Simulation summary

r2SCAN+U predicts that MnSnO4 (space group Cmmm) (at 600 K) has a 50% quantile of the κ_L-weighted phonon frequency distribution for a 100 nm grain size of 147 cm^-1 and a 90% quantile of the κ_L-weighted phonon frequency distribution for a 100 nm grain size of 356 cm^-1.
r2SCAN meta-GGA gives PrYbS3 (space group Cmcm) (at 300 K) a 50% quantile of the κ_L-weighted phonon frequency distribution for a 100 nm grain size of 64 cm^-1 and a 90% quantile of the κ_L-weighted phonon frequency distribution for a 100 nm grain size of 140 cm^-1.
r2SCAN+rVV10 predicts that In2AlSb3 (space group I-4m2) (at 600 K) has a 50% quantile of the κ_L-weighted phonon frequency distribution for a 100 nm grain size of 43 cm^-1 and a 90% quantile of the κ_L-weighted phonon frequency distribution for a 100 nm grain size of 104 cm^-1.
r2SCAN+U predicts that Ba3Mn2ZrO9 (space group P63/mmc) (at 600 K) has a 50% quantile of the κ_L-weighted phonon frequency distribution for a 100 nm grain size of 73 cm^-1 and a 90% quantile of the κ_L-weighted phonon frequency distribution for a 100 nm grain size of 322 cm^-1.